DFT results

## amorphous Y2O3, Bi on Y's site, mean over sites
r²SCAN results
remark: the same calculation in HSE06 failed its lab check; a learned potential made the glass
(2+/+) double donor level above the valence band: 0.85 eV
(+/0) donor level above the valence band: 0.56 eV
(0/-) acceptor level above the valence band: 3.23 eV
(2+/0) transition level above the valence band: 0.70 eV

## monoclinic ordered VBr1.5Cl0.5 (C2/m, #12)
r2SCAN+U+rVV10 results
Néel temperature T_N: 22 K
T_MF: 89 K
Curie-Weiss temperature θ_CW: -151 K
energy width of the spin-wave spectrum: 20 meV
fastest spin-wave speed: 9.3 km s⁻¹